Computed values

Sn3S5Se in Cm / PET-MAD-S 1.6+D3(BJ) (machine-learned potential) / volume of the unit cell (Z = 2): 421.6 Å³ / volume per atom: 23.42 Å³
Ta5W4 intermetallic in P-3m1 / AM05 / volume of the unit cell (9 atoms): 149.9 Å³